MnPTe3 (C2/m) by LDA → unit cell volume 508.2 Å³, number of atoms in the cell 20